Calculated properties

With PBEsol+DMFT, we obtain for intermetallic Ti2Pt [I4/mmm, #139] a largest local d moment surviving at long times in the paramagnet of 0.101 μ_B, a max. instantaneous d moment of 1.631 μ_B and a mass enhancement m*/m of 1.131.

With PBEsol+DMFT, we obtain for a Ru substitutional on Ir (RuIr) in sodium barium iridium hydride (NaBaIrH6) [F-43m, #216] (1-in-4 replacement) a largest local d moment surviving at long times in the paramagnet of 1.036 μ_B and a max. instantaneous d moment of 1.481 μ_B.